Simulation summary

At the mBEEF level, BTiZn (P-3m1) shows a unit-cell volume (Z = 2) of 74.28 Å³ and a volume per atom of 12.38 Å³. At the SevenNet-0 (machine-learned potential) level, Ca3GeO5 (I4/mcm) shows a unit-cell volume of 478.1 Å³ and a number of atoms in the cell of 36. According to r2SCAN, La4AgAl (P4/mmm) has a unit-cell volume of 181.2 Å³ and a number of formula units Z of 1. According to r2SCAN, YIrIn2 (Cmcm) has a unit-cell volume of 349.4 Å³ and a number of atoms in the cell of 16. According to LDA, Ag<sub>2</sub>AlAuSc<sub>4</sub> (R-3m) has a unit-cell volume (hexagonal axes) of 440.9 Å³, a number of atoms in the cell of 24 and a volume per atom of 18.37 Å³. At the r²SCAN+rVV10 level, C<sub>21</sub>H<sub>14</sub>ClFO<sub>2</sub> (P-1) shows a unit-cell volume of 796.4 Å³ and a number of formula units Z of 2. At the r2SCAN level, Hf (R-3m) shows a unit-cell volume (hexagonal axes) of 200.9 Å³ and a number of atoms in the cell of 9. At the optB88-vdW level, GeMgNa (P4/nmm) shows a unit-cell volume of 143.2 Å³, a number of atoms in the cell of 6 and a volume per atom of 23.86 Å³.